DFT results

compound	space group	method	reflectance trough wavelength [nm]	reflectivity at the bottom of the spectral dip [%]
Bi5Rh2O12	No. 12	r2SCAN meta-GGA	650	15